Calculated properties

crystal	space group	functional	result	lab value
Mg₆RuZn₁₂	R-3	r²SCAN	E_above_hull 95 meV atom⁻¹; cohesive energy Ec 1.89 eV/atom; electronic DOS g(EF) 0.29 per eV per atom; unenhanced Sommerfeld coefficient γ 12.7 mJ/(mol K²); theoretical density 5.48 g/cm^3	-
CuAu3In	Pmmn	r²SCAN	E_above_hull 52 meV atom⁻¹; cohesive energy Ec 3.40 eV/atom; electronic DOS g(EF) 0.34 per eV per atom; unenhanced Sommerfeld coefficient γ 4.05 mJ/(mol K²); theoretical density 13.91 g/cm^3; formation energy per atom including spin-orbit coupling -0.097 eV/atom	-
ZrPd₅Sb	P4/mmm	r²SCAN	E_above_hull 29 meV atom⁻¹; cohesive energy Ec 4.75 eV/atom; electronic DOS g(EF) 0.29 per eV per atom; unenhanced Sommerfeld coefficient γ 4.76 mJ/(mol K²); theoretical density 10.1 g/cm^3; formation energy per atom including spin-orbit coupling -0.640 eV/atom	-
CaAuIn₃	P2₁/m	r²SCAN	E_above_hull 61 meV atom⁻¹; cohesive energy Ec 3.01 eV/atom; electronic DOS g(EF) 0.33 per eV per atom; unenhanced Sommerfeld coefficient γ 3.90 mJ/(mol K²); theoretical density 7.64 g/cm^3; formation energy per atom including spin-orbit coupling -0.476 eV/atom	-
Rb2MnU2Se6	C2/m	r2SCAN+rVV10	E_above_hull 31 meV atom⁻¹; cohesive energy Ec 4.46 eV/atom; electronic DOS g(EF) 0.24 per eV per atom; unenhanced Sommerfeld coefficient γ 6.2 mJ/(mol K²); theoretical density 5.59 g/cm^3; formation energy per atom including spin-orbit coupling -1.437 eV/atom	-
Mn₇C₃	Pnma	r²SCAN	E_above_hull 86 meV atom⁻¹; cohesive energy Ec 4.54 eV/atom; electronic DOS g(EF) 0.51 per eV per atom; unenhanced Sommerfeld coefficient γ 12.1 mJ/(mol K²); theoretical density 6.83 g/cm^3	density = 7.35 g/cm³ (X-ray density)
TiPdPt14	P4/mmm	r²SCAN	E_above_hull 27 meV atom⁻¹; cohesive energy Ec 5.77 eV/atom; electronic DOS g(EF) 1.30 per eV per atom; unenhanced Sommerfeld coefficient γ 49.0 mJ/(mol K²); theoretical density 19.7 g/cm^3; formation energy per atom including spin-orbit coupling -0.247 eV/atom	-
Gd6Co2Al	Immm	r²SCAN	E_above_hull 9 meV atom⁻¹; cohesive energy Ec 4.27 eV/atom; electronic DOS g(EF) 0.58 per eV per atom; unenhanced Sommerfeld coefficient γ 12.42 mJ/(mol K²); theoretical density 7.80 g/cm^3	-
Y₆GeSe₂S₃	C2/m	r²SCAN	E_above_hull 8 meV atom⁻¹; cohesive energy Ec 5.58 eV/atom; electronic DOS g(EF) 0.36 per eV per atom; unenhanced Sommerfeld coefficient γ 10.1 mJ/(mol K²); theoretical density 5.22 g/cm^3	-
Zr4Co4Si7	I4/mmm	r²SCAN	E_above_hull 10 meV atom⁻¹; cohesive energy Ec 5.72 eV/atom; electronic DOS g(EF) 0.37 per eV per atom; unenhanced Sommerfeld coefficient γ 12.9 mJ/(mol K²); theoretical density 6.33 g/cm^3	-
Ba₂GaZrSe₅	Cmc2₁	r2SCAN+rVV10	E_above_hull 70 meV atom⁻¹; cohesive energy Ec 4.71 eV/atom; electronic DOS g(EF) 0.23 per eV per atom; unenhanced Sommerfeld coefficient γ 4.95 mJ/(mol K²); theoretical density 5.47 g/cm^3	-
Sr₂Au₆GaSn	Pmmn	r²SCAN	E_above_hull 45 meV atom⁻¹; cohesive energy Ec 3.57 eV/atom; electronic DOS g(EF) 0.34 per eV per atom; unenhanced Sommerfeld coefficient γ 8.0 mJ/(mol K²); theoretical density 10.73 g/cm^3; formation energy per atom including spin-orbit coupling -0.551 eV/atom	-